{"formula": "monoclinic cesium sodium iron oxide (Cs2NaFe3O6)", "sg": "C2", "xc": "r2SCAN", "cell volume V [Å³]": 817.0, "number of atoms in the cell": 48}
{"formula": "monoclinic Li6NICl2", "sg": "C2/m", "xc": "r2SCAN", "volume of the unit cell [Å³]": 370.4, "number of formula units Z": 2}
{"formula": "tetragonal intermetallic MgHf2Ti", "sg": "P4/mmm", "xc": "LAK", "unit cell volume [Å³]": 87.22, "number of atoms in the cell": 4}
{"formula": "tetragonal intermetallic HfTi5Ga4", "sg": "P4/m", "xc": "mBEEF", "cell volume [Å³]": 166.9, "number of formula units Z": 1}
{"formula": "face-centered cubic aluminum", "xc": "r2SCAN+rVV10", "unit cell volume [Å³]": 63.23, "number of atoms in the cell": 4}
{"formula": "orthorhombic copper platinum oxide (CuPt3O4)", "sg": "Pmmm", "xc": "r2SCAN", "unit-cell volume (8 atoms) [Å³]": 99.36}
{"formula": "α-tungsten diphosphide", "xc": "PBE", "unit cell volume (Z = 4) [Å³]": 178.2, "volume per atom [Å³]": 14.85}
{"formula": "LiPb2Sn", "sg": "Fm-3m", "xc": "rev-vdW-DF2", "volume of the unit cell [Å³]": 465.3, "number of atoms in the cell": 16}
{"formula": "monoclinic magnesium vanadium telluride (MgV2Te4)", "sg": "C2/m", "xc": "LDA", "volume of the conventional unit cell [Å³]": 342.9, "number of formula units Z": 2}
{"formula": "tetragonal Sr2Ag2SiGe", "sg": "P4mm", "xc": "PET-MAD-S 1.6 (machine-learned potential)", "unit cell volume [Å³]": 148.3, "number of formula units Z": 1}
{"formula": "Hf3Co2Pt2Si5", "sg": "Pmm2", "xc": "PBEsol", "unit-cell volume [Å³]": 195.3, "number of atoms in the cell": 12, "volume per atom [Å³]": 16.28}
{"formula": "orthorhombic yttrium scandium indium nitride (Y3ScIn2N6)", "sg": "Pmmm", "xc": "r2SCAN", "unit cell volume [Å³]": 162.8, "number of formula units Z": 1}
{"formula": "trigonal intermetallic Ag2CuAl3", "sg": "P-3m1", "xc": "PET-OMat-S (machine-learned potential)", "unit cell volume [Å³]": 93.48, "number of formula units Z": 1}
{"formula": "double perovskite La2MgPtO6", "xc": "r2SCAN+rVV10", "volume of the unit cell [Å³]": 247.0, "number of formula units Z": 2}
{"formula": "trigonal Hf3NbC2As2", "sg": "P3m1", "xc": "r2SCAN", "unit cell volume [Å³]": 123.1, "number of formula units Z": 1}
{"formula": "K2Hg3Sn2S8", "sg": "Aea2", "xc": "LAK", "unit cell volume [Å³]": 1743, "number of formula units Z": 4}
{"formula": "rock salt magnesium selenide", "xc": "PET-OMat-S (machine-learned potential)", "cell volume V (8 atoms) [Å³]": 167.0, "volume per atom [Å³]": 20.88}
{"formula": "hexagonal Ir6Ge2B", "sg": "P-62m", "xc": "r2SCAN", "cell volume V (9 atoms) [Å³]": 120.8, "volume per atom [Å³]": 13.42}
{"formula": "cubic intermetallic HfRh3", "sg": "Pm-3m", "xc": "r2SCAN", "conventional cell volume (Z = 1) [Å³]": 59.91}
{"formula": "cubic nickel germanide (NiGe)", "sg": "P213", "xc": "BEEF-vdW", "unit cell volume [Å³]": 107.1, "number of atoms in the cell": 8}
{"formula": "Ti2NbN3", "sg": "Immm", "xc": "PBE", "unit cell volume [Å³]": 120.1, "number of formula units Z": 2, "volume per atom [Å³]": 10.01}
{"formula": "FePt2Ni4", "sg": "R-3m", "xc": "EAM (force field)", "unit cell volume (hexagonal axes, Z = 3) [Å³]": 250.6}
{"formula": "monoclinic Ag2Au2SnPbO4", "sg": "C2", "xc": "PBEsol", "cell volume (Z = 2) [Å³]": 334.5, "volume per atom [Å³]": 16.72}
{"formula": "cubic intermetallic Sn3Bi2", "sg": "Pn-3m", "xc": "SevenNet-0 (machine-learned potential)", "conventional cell volume [Å³]": 396.8, "number of formula units Z": 2}
{"formula": "hexagonal barium titanate (BaTiO3)", "sg": "P63/mmc", "xc": "PBEsol", "unit cell volume (10 atoms) [Å³]": 144.5, "volume per atom [Å³]": 14.45}
{"formula": "orthorhombic rhodium platinum boride (Rh3PtB4)", "sg": "C222", "xc": "PBEsol", "remark": "doubtful: it relaxed to a cell whose proportions differ from the given one's by over 8%", "volume of the conventional unit cell [Å³]": 207.0, "number of atoms in the cell": 16, "volume per atom [Å³]": 12.93}
{"formula": "orthorhombic TlW6Br9Cl4", "sg": "Imm2", "xc": "r2SCAN+rVV10", "cell volume (40 atoms) [Å³]": 1121}
{"formula": "rhombohedral sodium magnesium aluminum fluoride (NaMgAlF6)", "sg": "R3", "xc": "r2SCAN", "volume of the conventional unit cell (hexagonal axes) [Å³]": 310.2, "number of atoms in the cell": 27, "volume per atom [Å³]": 11.49}
{"formula": "tetragonal intermetallic NbZn", "sg": "P4/mmm", "xc": "r2SCAN+SOC", "volume of the conventional unit cell [Å³]": 31.75, "number of formula units Z": 1}
{"formula": "Mg2CdWO6", "sg": "Imm2", "xc": "PET-OMAD-S (machine-learned potential)", "unit cell volume [Å³]": 295.6, "number of formula units Z": 2}
{"formula": "TaRh", "sg": "Pmma", "xc": "HISS", "volume of the unit cell [Å³]": 62.13, "number of atoms in the cell": 4, "volume per atom [Å³]": 15.53}
{"formula": "orthorhombic Cd2SbTaAs4", "sg": "Pmm2", "xc": "MACE-MPA-0 (machine-learned potential)", "volume of the conventional unit cell [Å³]": 229.8, "number of atoms in the cell": 8}